Crystal, Symmetry, Functional, Unit-cell volume (Z = 4) [Å³]
monoclinic Co₆C₁₃O₁₂S₂, "Cc, No. 9", r2SCAN+rVV10, 1991